{"compound": "amorphous Hf58Al42 oxynitride with 50% N", "method": "r2SCAN meta-GGA", "remark": "a learned potential made the glass", "low-frequency dielectric constant": 18.770}
{"compound": "non-crystalline ZnO-GeO2-Ga2O3 (molar ratio 69.1:24.5:6.4)", "method": "r2SCAN meta-GGA", "remark": "a learned potential made the glass", "low-frequency dielectric constant": 10.827}
{"compound": "non-crystalline K2O/TiO2-doped SiO2 (7 mol% K2O and 6.4 mol% TiO2)", "method": "r2SCAN meta-GGA", "remark": "a learned potential made the glass", "low-frequency dielectric constant": 5.033}
{"compound": "non-crystalline Sn0.54In0.46O1.77", "method": "r2SCAN meta-GGA", "remark": "a learned potential made the glass", "low-frequency dielectric constant": 16.011}
{"compound": "non-crystalline Nb2O5-TiO2-GeO2 (molar ratio 41.8:45.4:12.8)", "method": "r2SCAN meta-GGA", "remark": "a learned potential made the glass", "low-frequency dielectric constant": 24.121}
{"compound": "non-crystalline HfO2-ZrO2-TiO2 (26 mol% ZrO2 and 19 mol% TiO2, balance HfO2)", "method": "r2SCAN meta-GGA", "remark": "a learned potential made the glass", "low-frequency dielectric constant": 22.0}
{"compound": "amorphous Hf53Y33Zr14 oxide", "method": "r2SCAN meta-GGA", "remark": "a learned potential made the glass", "low-frequency dielectric constant": 20.125}
{"compound": "amorphous Si51C21N15H13 at 2.253 g/cm³", "method": "r2SCAN meta-GGA", "remark": "a learned potential made the glass", "low-frequency dielectric constant": 10.770}
{"compound": "amorphous In67Zn18Sn15 oxide", "method": "r2SCAN meta-GGA", "remark": "a learned potential made the glass", "low-frequency dielectric constant": 15.742}
{"compound": "amorphous Hf35Al30Ta22Zr13 oxide", "method": "r2SCAN meta-GGA", "remark": "a learned potential made the glass", "low-frequency dielectric constant": 16.5}
{"compound": "non-crystalline Al2O3/B2O3-doped SiO2 (8.9 mol% Al2O3 and 2.8 mol% B2O3)", "method": "r2SCAN meta-GGA", "remark": "a learned potential made the glass", "low-frequency dielectric constant": 4.267}
{"compound": "non-crystalline Al2O3-HfO2-SiO2-La2O3 (molar ratio 31.1:37.8:27:4.1)", "method": "r2SCAN meta-GGA", "remark": "a learned potential made the glass", "low-frequency dielectric constant": 10.680}
{"compound": "amorphous Al83Nb17 oxide", "method": "r2SCAN meta-GGA", "remark": "a learned potential made the glass", "low-frequency dielectric constant": 11.160}
{"compound": "non-crystalline SnO2-SiO2-ZnO (molar ratio 70:16:14)", "method": "r2SCAN meta-GGA", "remark": "a learned potential made the glass", "low-frequency dielectric constant": 12.976}
{"compound": "amorphous As23S77", "method": "r2SCAN meta-GGA", "remark": "a learned potential made the glass", "low-frequency dielectric constant": 6.20}
{"compound": "amorphous In69Ga31 oxide", "method": "r2SCAN meta-GGA", "remark": "a learned potential made the glass", "low-frequency dielectric constant": 14.828}
{"compound": "non-crystalline Si0.78Al0.22O0.77N0.74", "method": "r2SCAN meta-GGA", "remark": "a learned potential made the glass", "low-frequency dielectric constant": 7.033}
{"compound": "non-crystalline Se58Si23As11Te8", "method": "r2SCAN meta-GGA", "remark": "a learned potential made the glass", "low-frequency dielectric constant": 6.833}
{"compound": "non-crystalline C0.5Si0.5 (2.591 g/cc)", "method": "r2SCAN meta-GGA", "remark": "a learned potential made the glass", "low-frequency dielectric constant": 12.602}
{"compound": "amorphous Si0.89Al0.06B0.05O0.369N1.051", "method": "r2SCAN meta-GGA", "remark": "a learned potential made the glass", "low-frequency dielectric constant": 7.409}
{"compound": "non-crystalline Al0.34Hf0.34Y0.32O0.98N0.46", "method": "r2SCAN meta-GGA", "remark": "a learned potential made the glass", "low-frequency dielectric constant": 16.919}
{"compound": "non-crystalline TiO2-SiO2-Nb2O5 (molar ratio 42.4:40:17.6)", "method": "r2SCAN meta-GGA", "remark": "a learned potential made the glass", "low-frequency dielectric constant": 13.399}
{"compound": "non-crystalline TiO2-ZrO2-SiO2 (33 mol% ZrO2 and 32 mol% SiO2, balance TiO2)", "method": "r2SCAN meta-GGA", "remark": "a learned potential made the glass", "low-frequency dielectric constant": 14.618}
{"compound": "non-crystalline Se55Sb30Si15", "method": "r2SCAN meta-GGA", "remark": "a learned potential made the glass", "low-frequency dielectric constant": 15.416}